{"formula": "In2AlP2Sb", "sg": "P-3m1", "xc": "r²SCAN", "unit cell volume [Å³]": 128.9, "number of formula units Z": 1}
{"formula": "Hf4FeCuP2", "sg": "Pm", "xc": "PET-OMat-S (machine-learned potential)", "unit cell volume [Å³]": 131.7, "number of formula units Z": 1, "volume per atom [Å³]": 16.46}
{"formula": "ordered In0.5Ga0.5N", "sg": "R3m", "xc": "GFN1-xTB (tight binding)", "unit cell volume (hexagonal axes) [Å³]": 179.2, "number of atoms in the cell": 12}
{"formula": "SnSi7", "sg": "Pm", "xc": "GFN1-xTB (tight binding)", "unit cell volume [Å³]": 367.6, "number of formula units Z": 2}
{"formula": "MgBeW2N4", "sg": "R3m", "xc": "r²SCAN", "unit cell volume (hexagonal axes, 24 atoms) [Å³]": 224.2}
{"formula": "MnP-type FeP", "sg": "Pnma", "xc": "r²SCAN", "unit cell volume (8 atoms) [Å³]": 90.64, "volume per atom [Å³]": 11.33}
{"formula": "CuMgZn10S11Cl", "sg": "Pmc21", "xc": "r2SCAN+rVV10", "unit cell volume [Å³]": 942.7, "number of atoms in the cell": 48}
{"formula": "BaIrGe3", "sg": "Fmm2", "xc": "SOGGA11", "unit cell volume [Å³]": 431.8, "number of atoms in the cell": 20}
{"formula": "PdRuSi2", "sg": "P2_1/m", "xc": "GGA-PBE", "unit cell volume (Z = 2) [Å³]": 114.2}
{"formula": "CaHgGe", "sg": "P6_3/mmc", "xc": "DFT-LDA", "unit cell volume [Å³]": 135.6, "number of formula units Z": 2, "volume per atom [Å³]": 22.60}
{"formula": "Fe7Mn", "sg": "Im-3m", "xc": "HSE", "unit cell volume [Å³]": 205.9, "number of atoms in the cell": 16, "volume per atom [Å³]": 12.87}
{"formula": "Hf2S (dihafnium sulfide)", "sg": "P6_3/mmc", "xc": "r2SCAN+D4", "unit cell volume [Å³]": 115.7, "number of formula units Z": 2}
{"formula": "SrAg", "sg": "R-3m", "xc": "GGA-PBEsol", "unit cell volume (hexagonal axes) [Å³]": 421.2, "number of atoms in the cell": 12, "volume per atom [Å³]": 35.10}
{"formula": "InAl3N3As", "sg": "P3m1", "xc": "BEEF-vdW", "unit cell volume [Å³]": 117.7, "number of formula units Z": 1}
{"formula": "KNaTiF6", "sg": "P312", "xc": "r²SCAN", "unit cell volume (Z = 1) [Å³]": 147.5, "volume per atom [Å³]": 16.39}
{"formula": "Ba2ZrGeO6", "sg": "Fm-3m", "xc": "PET-OMAD-S (machine-learned potential)", "unit cell volume (40 atoms) [Å³]": 523.7}
{"formula": "LaSO", "sg": "Cmce", "xc": "SevenNet-0 (machine-learned potential)", "unit cell volume (24 atoms) [Å³]": 471.2, "volume per atom [Å³]": 19.63}
{"formula": "CaZnAs", "sg": "C2/m", "xc": "HISS", "unit cell volume [Å³]": 274.8, "number of formula units Z": 4, "volume per atom [Å³]": 22.90}
{"formula": "La2Te", "sg": "I4/mmm", "xc": "GGA-PBE", "unit cell volume [Å³]": 202.9, "number of atoms in the cell": 6}
{"formula": "Ti2AlN", "sg": "R-3m", "xc": "GGA-PBEsol", "unit cell volume (hexagonal axes, 12 atoms) [Å³]": 155.7}
{"formula": "TaWN2", "sg": "P-6m2", "xc": "DFT-LDA", "unit cell volume [Å³]": 40.66, "number of atoms in the cell": 4}
{"formula": "Ga3V3N8", "sg": "P-6", "xc": "GGA-PBEsol", "unit cell volume (Z = 1) [Å³]": 179.8, "volume per atom [Å³]": 12.84}
{"formula": "ordered Si0.125Ge0.875", "sg": "Cm", "xc": "r²SCAN", "unit cell volume (16 atoms) [Å³]": 358.6, "volume per atom [Å³]": 22.41}
{"formula": "MgHfN2", "sg": "R-3m", "xc": "LAK", "unit cell volume (hexagonal axes) [Å³]": 135.1, "number of formula units Z": 3, "volume per atom [Å³]": 11.26}